Calculated properties

tetragonal RbPb2Ta3O10 in #123 by r²SCAN => electron effective mass 0.46 m_e
CsNi2S3 in P-3m1 by r²SCAN => electron effective mass 0.79 m_e